{"compound": "Al3InGa2As6", "space_group": "P1", "method": "PBE", "volume of the unit cell [Å³]": 296.5, "number of formula units Z": 1, "volume per atom [Å³]": 24.71}
{"compound": "Sb₂Se₅", "space_group": "C2/m", "method": "SevenNet-l3i5+D3(BJ) (machine-learned potential)", "volume of the unit cell [Å³]": 417.5, "number of formula units Z": 2}